First-principles data

## Ta₂Co₂Au in P4/mbm
r2SCAN meta-GGA results
remark: metallic, and in good metals electrons carry most of the heat
Pugh's ductility index (B/G): 2.08
longitudinal sound velocity v_L: 4.77 km/s
shear wave velocity: 2.58 km/s
mean acoustic wave velocity: 2.88 km/s
T_Debye: 351 K
minimum lattice thermal conductivity κ_min: 0.92 W/(m·K)

## Cu2MgTiSe4 in I-42m
r2SCAN meta-GGA results
maximum longitudinal piezoelectric stress coefficient: 0.07 C/m2
max. longitudinal piezo coefficient d: 1.3 pC/N
largest shear piezoelectric strain coefficient: 6.9 pC/N
absolute value of the hydrostatic piezoelectric charge coefficient: 0.0 pC/N
highest longitudinal piezoelectric coefficient g: 11.4 mV m/N
largest electromechanical coupling k_t²: 0.0 %

## La2ZnP4 in P-4m2
r2SCAN meta-GGA results
lanthanum electric field gradient (V_zz): -6.07 ×10²¹ V/m²
quadrupole asymmetry parameter for lanthanum: 0.36
abs(C_Q) for La: 30.2 MHz
highest ν_NQR(La): 6.39 MHz
zinc electric field gradient (V_zz): -0.62 ×10²¹ V/m²
quadrupole asymmetry parameter for zinc: 0.00

## 4H-carborundum, substitutional P on the Si site adjacent to a Si monovacancy (P_Si–V_Si)
HSE06 hybrid DFT results
remark: P_Si–v_Si can rearrange into a lower defect; v_Si can rearrange into a lower defect
E_bind for E_F at midgap (positive if bound): 0.59 eV
E_bind for neutral pair from neutral constituents (positive if bound): 2.43 eV

## Ba₃AlN₃ in P2₁/c
r2SCAN meta-GGA results
aluminum electric field gradient (V_zz): 2.01 ×10²¹ V/m²
quadrupole asymmetry parameter for aluminum: 0.32
abs(C_Q) for Al: 7.13 MHz
highest ν_NQR(Al): 2.10 MHz

## AgGaS₂(101) (I4̄2d)/ZnGa₂O₄(100) (Fd3̄m)
r2SCAN+rVV10 results
shortest interatomic distance across the interface: 1.83 Å
interface dipole (ID): -0.30 eV

## half-Heusler MnIrSb in F4̄3m, (111) surface, top layer Sb, then Ir and, on the other side, top layer Mn, then Ir
r2SCAN meta-GGA results
mean E_surf: 1.13 J/m2
half the trace of the mean surface stress tensor (tensile positive): -0.3 N/m

## ordered SrAu₃In₀.₅Ga₀.₅ in C2/m
r2SCAN meta-GGA results
spectral position of the reflectivity minimum: 560 nm
dip reflectance: 61 %

## Pbca PdS2(001) on R-3m NaScO2(0001)
r2SCAN+rVV10 with HSE06 band edges results
valence band offset (PdS₂ relative to NaScO₂): -0.0833 eV
conduction band offset (PdS₂ relative to NaScO₂): -4.96 eV

## Ge₃Pb₃C₂ in R3m
optB88-vdW results
remark: doubtful: it includes the strain energy of another functional's geometry
heat of formation: 0.6 eV/atom

## YMg₃Rh in P2₁/m, (011) surface
r2SCAN meta-GGA results
γ_surf: 1.0 J/m2

## Ti₂Fe₄Ga₃ in P3̄m1
r2SCAN meta-GGA results
titanium 3d density of states at the Fermi energy per eV per titanium atom: 0.43
iron 3d density of states at the Fermi energy per eV per iron atom: 0.75
gallium 4s density of states at the Fermi energy per eV per gallium atom: 0.014
gallium 4p density of states at the Fermi energy per eV per gallium atom: 0.14

## RhPt₃Bi₈ in P2/m
r2SCAN meta-GGA results
ρ_ph(300 K) along the best-conducting direction (r2SCAN): 16.87 micro-ohm cm

## Na2Co2B12O21 in C2/c
r2SCAN+U results
sodium electric field gradient (V_zz): -0.79 ×10²¹ V/m²
quadrupole asymmetry parameter for sodium: 0.57
abs(C_Q) for Na: 1.98 MHz
highest ν_NQR(Na): 1.04 MHz
cobalt electric field gradient (V_zz): 12.2 ×10²¹ V/m²
quadrupole asymmetry parameter for cobalt: 0.15

## WSi₅C₆ in C222
r2SCAN meta-GGA results
heat of formation: 0.0 eV/atom

## HfW₄O₁₂ in I4/mmm, substitutional Mo on the W site (Mo_W), 1 out of 16
DFT (PBEsol) results
substitutional energy: 0.2 eV